| Crystal | Space group | Theory | Result |
|---|---|---|---|
| D022 VNi3 | I4/mmm | optPBE-vdW | unit-cell volume 90.44 Å³; number of formula units Z 2 |
| Al2 Be1 Pt2 | P3̄m1, trigonal | r2SCAN | conventional cell volume (Z = 1) 73.55 Å³ |